| crystal | symmetry | theory | M_tot [μB per formula unit] |
|---|---|---|---|
| BaAg5 | P6/mmm, no. 191 | r2SCAN+rVV10 | 0.00 |